First-principles data

Crystal	Symmetry	Theory	Result
O4SeTe	Ima2	HSE	unit cell volume (Z = 4) 388.6 Å³
InMgZr2	Cmmm	MS0	unit cell volume (Z = 2) 174.4 Å³; volume per atom 21.80 Å³
InIr2Mg	Fm-3m	PET-OMAD-S (machine-learned potential)	unit cell volume 249.9 Å³; number of formula units Z 4; volume per atom 15.62 Å³
In4MgTe4	R-3m	r²SCAN+rVV10	unit cell volume (hexagonal axes, Z = 9) 2433 Å³
AsCdISr	R-3m	PET-OMat-S+D3(BJ) (machine-learned potential)	unit cell volume (hexagonal axes, Z = 6) 765.9 Å³
B4Ba2O11Sc2	P-1	PBE0	unit cell volume (Z = 1) 236.5 Å³
AlGaN2	R3m	GGA-PBE	unit cell volume (hexagonal axes) 134.4 Å³; number of formula units Z 3
Ni6ZnAlC2	P4/mmm	GGA-PBE	unit cell volume 107.4 Å³; number of atoms in the cell 10; volume per atom 10.74 Å³
AsS4Tl3	I-43m	GGA-PBE	unit cell volume 476.3 Å³; number of atoms in the cell 16; volume per atom 29.77 Å³
RuNbO4	P-421m	r²SCAN	unit cell volume (Z = 2) 132.8 Å³
Cu3Ga	Pm-3m	GGA-PBEsol	unit cell volume (Z = 1) 48.06 Å³
BrClFrK	P2/m	mBEEF	unit cell volume 331.8 Å³; number of atoms in the cell 8; volume per atom 41.47 Å³
AlBiGaP	Cc	HSE	unit cell volume (16 atoms) 407.0 Å³
C6H13N3O2S	P-1	r²SCAN+rVV10	unit cell volume 436.5 Å³; number of atoms in the cell 50; volume per atom 8.730 Å³
Cu3O6Y	I4_1/a	r²SCAN	unit cell volume (Z = 8) 900.8 Å³
AlGaNi2	P4/mmm	DFT-LDA	unit cell volume 45.57 Å³; number of formula units Z 1
Co4Pt	I4/m	PET-OMat-S (machine-learned potential)	unit cell volume 119.3 Å³; number of formula units Z 2
Mo2NiPd6	Fmmm	r²SCAN	unit cell volume (Z = 4) 522.7 Å³
Na4VO4	I-4	DFT-LDA	unit cell volume 302.9 Å³; number of formula units Z 2
Hf3O8Zr	Amm2	BLYP	unit cell volume (24 atoms) 284.1 Å³
Co2Ge3Hf3W	Amm2	HISS	unit cell volume (18 atoms) 278.5 Å³
STa	Pnma	GGA-PBE	unit cell volume 127.2 Å³; number of atoms in the cell 8
La3P8Th5	R-3m	r²SCAN	unit cell volume (hexagonal axes, 48 atoms) 1254 Å³
BCo2Nb	P2_1/c	r²SCAN	unit cell volume (Z = 4) 172.3 Å³